Mg3Ag5 (Cmmm) by DFT (r2SCAN) => first-neighbor distance r(Mg–Ag) 2.78 Å, minimum Ag–Ag interatomic distance 2.85 Å
ZnPb2Cl6 (#15) by r²SCAN+rVV10 => first-neighbor distance r(Zn–Cl) 2.24 Å, first-neighbor distance r(Pb–Cl) 2.83 Å
Cd4Mg2Sr (#139) by DFT (r2SCAN) => minimum Cd–Cd interatomic distance 2.89 Å, minimum Mg–Mg interatomic distance 2.94 Å, first-neighbor distance r(Sr–Cd) 3.29 Å
Sr3Pd2Ge3 (Cmcm) by DFT (r2SCAN) => first-neighbor distance r(Pd–Ge) 2.54 Å, first-neighbor distance r(Sr–Ge) 3.16 Å
Cu2PbTlF8 (#82) by DFT (r2SCAN) => first-neighbor distance r(Cu–F) 1.94 Å, first-neighbor distance r(Tl–F) 2.29 Å, first-neighbor distance r(Pb–F) 2.47 Å
Ca3Pt2Zn2P4 (P-3m1) by DFT (r2SCAN) => first-neighbor distance r(Pt–P) 2.33 Å, first-neighbor distance r(Zn–P) 2.43 Å, first-neighbor distance r(Ca–P) 2.94 Å, first-neighbor distance r(Ca–Pt) 3.13 Å
Y13Gd3O24 (#5) by DFT (r2SCAN) => first-neighbor distance r(Y–O) 2.25 Å, first-neighbor distance r(Gd–O) 2.28 Å
C16H14CdN6S4 (#2) by r²SCAN+rVV10 => first-neighbor distance r(N–H) 1.03 Å, first-neighbor distance r(C–H) 1.08 Å, first-neighbor distance r(C–N) 1.17 Å, minimum C–C interatomic distance 1.38 Å, first-neighbor distance r(C–S) 1.61 Å, first-neighbor distance r(Cd–N) 2.29 Å
Nb6PtCu (Pm-3) by DFT (r2SCAN) => minimum Nb–Nb interatomic distance 2.56 Å, first-neighbor distance r(Nb–Pt) 2.87 Å, first-neighbor distance r(Nb–Cu) 2.88 Å
Pd6SnTe (P4/mmm) by DFT (r2SCAN) => minimum Pd–Pd interatomic distance 2.81 Å, first-neighbor distance r(Pd–Sn) 2.81 Å, first-neighbor distance r(Pd–Te) 2.85 Å
SrRhPdBi2 (P21/m) by r²SCAN+rVV10 => first-neighbor distance r(Rh–Bi) 2.69 Å, first-neighbor distance r(Pd–Bi) 2.71 Å, first-neighbor distance r(Sr–Rh) 3.23 Å
AgLuP2S6 (#163) by r²SCAN+rVV10 => first-neighbor distance r(P–S) 2.03 Å, first-neighbor distance r(Lu–S) 2.69 Å, first-neighbor distance r(Ag–S) 2.79 Å
CuSe2 (#194) by DFT (r2SCAN) => minimum Se–Se interatomic distance 2.35 Å, first-neighbor distance r(Cu–Se) 2.55 Å
Gd10C4Cl17 (P-1) by r²SCAN+rVV10 => minimum C–C interatomic distance 1.43 Å, first-neighbor distance r(Gd–C) 2.20 Å, first-neighbor distance r(Gd–Cl) 2.64 Å
Pt4NiV5 (#123) by DFT (r2SCAN) => first-neighbor distance r(V–Ni) 2.56 Å, minimum Pt–Pt interatomic distance 2.69 Å, minimum V–V interatomic distance 2.69 Å
BaGe3 (#194) by DFT (r2SCAN) => minimum Ge–Ge interatomic distance 2.58 Å, first-neighbor distance r(Ba–Ge) 3.46 Å